Within r2SCAN meta-GGA, AuRhS2 (R-3m) is found to have an energy above hull (E_hull) of 0.0 meV per atom, a cohesion energy of 4.20 eV atom⁻¹, a mass density of 7.96 g cm⁻³ and a formation energy per atom including spin-orbit coupling of -0.497 eV atom⁻¹.
Na2AgMnF8 (Cmmm) was studied in r²SCAN+U, where its energy above hull (E_hull) equals 28 meV per atom and its mass density equals 3.71 g cm⁻³.
Within r2SCAN meta-GGA, Tl2PbTeO8 (P2/m) is found to have an energy above hull (E_hull) of 51 meV per atom, a cohesion energy of 3.57 eV atom⁻¹, a mass density of 8.81 g cm⁻³ and a formation energy per atom including spin-orbit coupling of -0.857 eV atom⁻¹.
C₂H₆N₈O₅ (P-1, #2) was studied in r²SCAN+rVV10, where its energy above hull (E_hull) equals 690 meV per atom, its cohesion energy equals 3.92 eV atom⁻¹ and its mass density equals 1.91 g cm⁻³.
CsPrCdTe3 (Cmcm) was studied in r²SCAN+rVV10 (remark: 4f levels left out), where its energy above hull (E_hull) equals 0.0 meV per atom, its mass density equals 5.50 g cm⁻³ and its formation energy per atom including spin-orbit coupling equals -1.307 eV atom⁻¹. In experiments on CsPrCdTe3 (Cmcm), the density is 5.515 g/cm³ (orthorhombic, calculated from X-ray cell).
Nb1 O12 P4 (C2/c, #15) was studied in r2SCAN meta-GGA, where its energy above hull (E_hull) equals 40 meV per atom, its cohesion energy equals 5.48 eV atom⁻¹ and its mass density equals 3.03 g cm⁻³.
Within r²SCAN+rVV10, Lu1 Se2 Tl1 (R-3m, #166) is found to have an energy above hull (E_hull) of 0.0 meV per atom, a cohesion energy of 4.63 eV atom⁻¹, a mass density of 8.14 g cm⁻³ and a formation energy per atom including spin-orbit coupling of -1.501 eV atom⁻¹.
Within r²SCAN+rVV10, Br2 Ce1 O1 (P6₃/mmc, #194) is found to have an energy above hull (E_hull) of 5 meV per atom, a cohesion energy of 5.07 eV atom⁻¹ and a mass density of 5.59 g cm⁻³.
Within r²SCAN+U+rVV10, Cl8 Cs1 Fe2 Y1 (P-1, #2) is found to have an energy above hull (E_hull) of 76 meV per atom and a mass density of 3.11 g cm⁻³.
Within r2SCAN meta-GGA, Ba1 Cd2 F6 (P-31m, #162) is found to have an energy above hull (E_hull) of 64 meV per atom, a cohesion energy of 4.04 eV atom⁻¹ and a mass density of 4.82 g cm⁻³.
Cd1 Ge2 K4 Zn1 (C2/m, #12) was studied in r2SCAN meta-GGA, where its energy above hull (E_hull) equals 2 meV per atom, its cohesion energy equals 1.92 eV atom⁻¹ and its mass density equals 3.08 g cm⁻³.
CHCl3 (Pnma) was studied in r²SCAN+rVV10, where its energy above hull (E_hull) equals 60 meV per atom, its cohesion energy equals 3.15 eV atom⁻¹ and its mass density equals 2.05 g cm⁻³.
Within r²SCAN+rVV10, C12H6Br4O4S (C2/c) is found to have an energy above hull (E_hull) of 265 meV per atom, a cohesion energy of 4.90 eV atom⁻¹ and a mass density of 2.57 g cm⁻³.
Br6 Na2 Zr1 (P-31m, #162) was studied in r²SCAN+rVV10, where its energy above hull (E_hull) equals 0.0 meV per atom, its cohesion energy equals 3.59 eV atom⁻¹ and its mass density equals 3.75 g cm⁻³.
CsCr2ThO8 (P-1) was studied in r²SCAN+U, where its energy above hull (E_hull) equals 82 meV per atom, its mass density equals 3.96 g cm⁻³ and its formation energy per atom including spin-orbit coupling equals -2.424 eV atom⁻¹.
Within r²SCAN+U, F12 Fr2 Mo3 Tl1 (R-3m, #166) is found to have an energy above hull (E_hull) of 3 meV per atom, a mass density of 5.55 g cm⁻³ and a formation energy per atom including spin-orbit coupling of -2.765 eV atom⁻¹.
C₁₆H₂₄CoKO₁₀ (R3, #146) was studied in r²SCAN+rVV10, where its energy above hull (E_hull) equals 235 meV per atom, its cohesion energy equals 4.56 eV atom⁻¹ and its mass density equals 1.52 g cm⁻³.
K1 O7 P2 Y1 (Cmcm, #63) was studied in r2SCAN meta-GGA, where its energy above hull (E_hull) equals 14 meV per atom, its cohesion energy equals 5.78 eV atom⁻¹ and its mass density equals 3.10 g cm⁻³.
Within r2SCAN meta-GGA, N1 Na1 O1 Th1 (R-3m, #166) is found to have an energy above hull (E_hull) of 81 meV per atom, a cohesion energy of 5.75 eV atom⁻¹, a mass density of 7.69 g cm⁻³ and a formation energy per atom including spin-orbit coupling of -2.090 eV atom⁻¹.
Within r2SCAN meta-GGA, Al1 Ir1 O6 Y1 (P-31c, #163) is found to have an energy above hull (E_hull) of 18 meV per atom, a cohesion energy of 5.87 eV atom⁻¹, a mass density of 6.35 g cm⁻³, a formation energy per atom including spin-orbit coupling of -2.340 eV atom⁻¹ and a cohesive energy with SOC of 5.80 eV atom⁻¹.
Within r²SCAN+U, F6 K2 V1 (C2/m, #12) is found to have an energy above hull (E_hull) of 0.0 meV per atom and a mass density of 3.17 g cm⁻³.
F6 Fr2 Ni1 Rb1 (I4/mmm, #139) was studied in r²SCAN+U, where its energy above hull (E_hull) equals 0.0 meV per atom, its mass density equals 6.03 g cm⁻³ and its formation energy per atom including spin-orbit coupling equals -2.615 eV atom⁻¹.
KBr7 (Cmcm) was studied in r²SCAN+rVV10, where its energy above hull (E_hull) equals 57 meV per atom, its cohesion energy equals 1.87 eV atom⁻¹ and its mass density equals 3.60 g cm⁻³.
Within r²SCAN+rVV10, F4 O2 Rb1 Re1 (P-42₁m, #113) is found to have an energy above hull (E_hull) of 14 meV per atom, a cohesion energy of 4.70 eV atom⁻¹, a mass density of 4.10 g cm⁻³ and a formation energy per atom including spin-orbit coupling of -2.427 eV atom⁻¹.
Within r2SCAN meta-GGA, N2 Pa1 Pu1 Se1 (I4mm, #107) is found to have an energy above hull (E_hull) of 0.0 meV per atom, a cohesion energy of 6.27 eV atom⁻¹, a mass density of 10.44 g cm⁻³ and a formation energy per atom including spin-orbit coupling of -1.938 eV atom⁻¹.
Within r2SCAN meta-GGA, O19 Sb6 Sr4 (I23, #197) is found to have an energy above hull (E_hull) of 32 meV per atom, a cohesion energy of 4.78 eV atom⁻¹, a mass density of 5.57 g cm⁻³ and a formation energy per atom including spin-orbit coupling of -2.137 eV atom⁻¹.
Within r²SCAN+rVV10, Cl8 Hg1 Pb4 (C2/m, #12) is found to have an energy above hull (E_hull) of 105 meV per atom, a cohesion energy of 3.07 eV atom⁻¹, a mass density of 5.36 g cm⁻³ and a formation energy per atom including spin-orbit coupling of -1.144 eV atom⁻¹.
C₇H₁₇CoF₃N₅O₆S (P2₁, #4) was studied in r²SCAN+rVV10, where its energy above hull (E_hull) equals 179 meV per atom, its cohesion energy equals 4.32 eV atom⁻¹ and its mass density equals 2.01 g cm⁻³.
Within r²SCAN+rVV10, Br2 Ca1 Cs1 I1 (I4/mcm, #140) is found to have an energy above hull (E_hull) of 4 meV per atom, a cohesion energy of 3.60 eV atom⁻¹, a mass density of 3.98 g cm⁻³ and a formation energy per atom including spin-orbit coupling of -2.111 eV atom⁻¹.
Ba4 Ca1 O15 Zr5 (Cmmm, #65) was studied in r2SCAN meta-GGA, where its energy above hull (E_hull) equals 41 meV per atom, its cohesion energy equals 6.81 eV atom⁻¹ and its mass density equals 5.82 g cm⁻³.
GeSiON2 (P21) was studied in r2SCAN meta-GGA, where its energy above hull (E_hull) equals 50 meV per atom, its cohesion energy equals 5.43 eV atom⁻¹ and its mass density equals 3.75 g cm⁻³.
Within r2SCAN meta-GGA, Al2 Hg1 Se4 (Fd-3m, #227) is found to have an energy above hull (E_hull) of 55 meV per atom, a cohesion energy of 3.31 eV atom⁻¹, a mass density of 5.87 g cm⁻³ and a formation energy per atom including spin-orbit coupling of -0.778 eV atom⁻¹. When it is measured, the density is 6.06 g/cm³ (spinel, metastable high-pressure phase, X-ray density).